r²SCAN predicts that Tl8Mo3O20(SeO4) (P1) has a net moment per formula unit of 0.00 μB.

r2SCAN+D4 gives beta-gallium(II) sulfide a magnetic moment per formula unit of 0.00 μB.

LDA gives NbFeSe4 (P-6m2, no. 187) (remark: another spin order may be lower) a magnetic moment per formula unit of 1.53 μB.

PBE predicts that CuK3O2 (P42/mnm, no. 136) has a net moment per formula unit of 0.00 μB.

RPBE predicts that RuHfPb2O6 (P4mm, no. 99) (remark: another spin order may be lower) has a magnetic moment of 1.73 μB/formula unit.

r²SCAN predicts that VKBr6 (C2/c, no. 15) has a net magnetic moment of 0.00 μB/formula unit.

r²SCAN predicts that Co7Mn9 (Pm-3m, no. 221) has a magnetic moment of 30.22 μB per formula unit.

r²SCAN gives AlFe6Si (P4/mmm, no. 123) a magnetic moment of 14.41 μB per formula unit.

TPSS gives RuTiBa2O6 (P4/mmm, no. 123) (remark: another spin order may be lower) a magnetic moment of 1.11 μB/formula unit.

r2SCAN+rVV10 gives Zn2Bi2Sb4Te4Se3S4 (P-3m1, no. 164) a magnetic moment per formula unit of 0.00 μB.

r²SCAN gives MnPbF6 (R-3m, no. 166) (remark: other calculations of this phase find no net moment) a net magnetic moment of 3.00 μB per formula unit.

r²SCAN predicts that Pt4Sc4GdLaMg2 (C2/m, no. 12) (remark: another spin order may be lower) has a total spin moment of 7.62 μB/formula unit.